r2SCAN+U gives Mn4OF8 in Cc a Mn 3d electron count per atom (filled states) of 5.0, a centre of gravity of the occupied Mn 3d states with respect to the top of the valence band of -2.75 eV, an O 2p electron count per atom (filled states) of 5.0, a centre of gravity of the occupied O 2p states with respect to the top of the valence band of -3.06 eV, a F 2p electron count per atom (filled states) of 5.7 and a centre of gravity of the occupied F 2p states with respect to the top of the valence band of -4.28 eV.
DFT-PBEsol predicts that Cd5Cu in Cmmm, no. 65 has a total energy with respect to the P4/mmm structure of 24.56 meV/atom.
optB86b-vdW predicts that SrCaPb in Pnma, no. 62 has a net magnetic moment μ of 0.00 Bohr magnetons per atom.
DFT-r2SCAN predicts that Ta3Os in Pm-3n, no. 223 has an average volume per atom of 17.0 Å3/atom.